Computed values

| Formula | Space group | System | Functional | Result |
|---|---|---|---|---|
| Hg₃GeO₄ | P1, No. 1 | - | optPBE-vdW | lowest zone-center optical phonon frequency (negative if imaginary) 40.61 cm⁻¹ |
| ZrPd₃Au₂ | Cmmm, No. 65 | - | MACE-MPA-0 (machine-learned potential) | lowest zone-center optical phonon frequency (negative if imaginary) 81.38 cm⁻¹ |
| CsK₃Cl₄ | Cmmm, No. 65 | +4.5% (010) biaxial strain, out-of-plane dimension fixed | PBEsol | lowest zone-center optical phonon frequency (negative if imaginary) 43.81 cm⁻¹ |
| Na₂TaBiO₆ | R3, No. 146 | +1.6% (0001) biaxial strain, out-of-plane dimension fixed | PBEsol | lowest zone-center optical phonon frequency (negative if imaginary) 34.89 cm⁻¹; average high-frequency dielectric constant 6.361; long-wavelength index of refraction (isotropic average) 2.522 |